crystal	space group	case	functional	PBEsol harmonic phonon heat capacity CV at 298 K [J/(mol K)]
Sr3Pd2As2	Immm	-	PBEsol, harmonic, at constant volume	170.1
LuAuSn	F-43m	element: Au	PBEsol, harmonic, at constant volume	72.9